Calculated properties

Within r²SCAN, Ni3PdSi4 in P2_1/m is found to have a conventional cell volume of 202.2 Å³ and a number of formula units Z of 2. Within GGA-PBEsol, V3Mn3Pb2 in Pm is found to have a conventional cell volume (8 atoms) of 119.3 Å³ and a volume per atom of 14.91 Å³.